Simulation summary

With DFT (LDA), we obtain for LaScGa2 [No. 225] a unit cell volume (Z = 4) of 344.2 Å³.

Calculations on Ca2AsF3 [No. 17] with DFT (r2SCAN) yield a unit cell volume of 396.7 Å³ and a number of atoms in the cell of 24.

With r2SCAN+rVV10, we obtain for B2S2O9 [C2] a volume of the unit cell (Z = 2) of 271.7 Å³.

With DFT-PBEsol, we obtain for Cu2ZnZrSe3Te [No. 8] a unit-cell volume (16 atoms) of 349.9 Å³.

Calculations on YAlTeO6 [No. 163] with DFT (r2SCAN) yield a unit cell volume (Z = 2) of 212.9 Å³.

Calculations on AgCd3SeI5 [No. 8] with hybrid DFT (HSE06) yield a volume of the conventional unit cell of 825.2 Å³ and a number of atoms in the cell of 20.

Calculations on K2ZrTaO6 [Fm-3m] with DFT-PBEsol yield a volume of the unit cell (40 atoms) of 542.1 Å³ and a volume per atom of 13.55 Å³.

With AM05, we obtain for LaPtSn2Si [I4mm] a unit cell volume of 223.7 Å³, a number of formula units Z of 2 and a volume per atom of 22.37 Å³.

With hybrid DFT (HSE06), we obtain for BeO2 [No. 205] a unit cell volume (Z = 4) of 77.50 Å³.

Calculations on Ag2ZnTiO4 [No. 164] with DFT-PBEsol yield a unit cell volume (Z = 1) of 97.81 Å³.

With SevenNet-0 (machine-learned potential), we obtain for BaCdTiSe4 [No. 11] a unit-cell volume (Z = 2) of 416.4 Å³.

Calculations on La3Bi2S [No. 71] with DFT-PBEsol yield a conventional cell volume of 379.5 Å³ and a number of atoms in the cell of 12.

With r2SCAN+U, we obtain for KSrTiRuO6 [No. 216] a conventional cell volume (Z = 4) of 475.2 Å³.

Calculations on BiHgO3 [No. 167] with r2SCAN+rVV10 yield a cell volume V (hexagonal axes, Z = 6) of 439.2 Å³.

With PET-OMat-S (machine-learned potential), we obtain for Cu2ZnPbS4 [No. 31] a cell volume of 338.3 Å³ and a number of formula units Z of 2.

Calculations on Zn2SeTe [No. 156] with MACE-MPA-0+D3(BJ) (machine-learned potential) yield a unit-cell volume of 102.3 Å³ and a number of atoms in the cell of 4.